{"compound": "RbLiB2Br8", "space_group": "R-3", "method": "r²SCAN+rVV10", "energy above the convex hull [meV per atom]": 10, "cohesive energy per atom [eV/atom]": 3.25, "crystallographic density Dx [g/cc]": 3.93}
{"compound": "Co5Pt4Ni", "space_group": "Pmmm", "method": "MACE-MPA-0 (machine-learned potential)", "bulk modulus [GPa]": 233}
{"compound": "SrAu2SnSe4", "space_group": "I222", "method": "r²SCAN+rVV10 shifted to the HSE06 gap", "long-wavelength index of refraction": 2.78, "high-frequency relative permittivity": 7.72, "index of refraction at 589 nm": 3.23, "long-wavelength refractive-index anisotropy": 0.328, "Δn at 589 nm": 0.505, "energy at which direct absorption first reaches 1 per micrometre [eV]": 2.16}
{"compound": "IrS2Br", "space_group": "R-3m", "method": "HSE06", "calculated electronic band gap [eV]": 1.58}
{"compound": "rhombohedral Ge4As2Te7 (0001)/hexagonal Ba4Ta2O9 (0001) heterojunction", "method": "r²SCAN+rVV10 with HSE06 band edges", "valence band offset of Ge4As2Te7 with respect to Ba4Ta2O9 [eV]": 0.54}
{"compound": "trigonal Te (10-10)/tetragonal FeGa3 (101) interface", "method": "r²SCAN+rVV10", "shortest interatomic distance across the interface [Å]": 2.35}
{"compound": "Ag2Te", "space_group": "Pmmn, No. 59", "method": "r²SCAN", "mean Bader effective charge QB of Ag [e]": 0.18, "mean Bader effective charge QB of Te [e]": -0.36}
{"compound": "ScGaAl2N4", "space_group": "P3m1, No. 156", "system": "+0.5% uniaxial deformation along [0001]", "method": "r²SCAN0", "calculated Eg (direct) [eV]": 5.297}